{"compound": "Sr3TeO4I2", "space_group": "Amm2", "method": "HSE06", "theoretical least direct gap [eV]": 4.59, "theoretical band gap with spin-orbit coupling [eV]": 4.17, "theoretical least direct gap with spin-orbit coupling [eV]": 4.28}
{"compound": "Zn6K2O7", "space_group": "P42/mnm", "method": "HSE06", "theoretical least direct gap [eV]": 2.56, "theoretical band gap with spin-orbit coupling [eV]": 2.56}